Calculated properties

Within r2SCAN, Hf3VZn8 (R3m) is found to have a sizes of spin moments (with spin-orbit coupling, V) of 2.47 μB and a net spin moment (with spin-orbit coupling) of 1.31 μB per formula unit.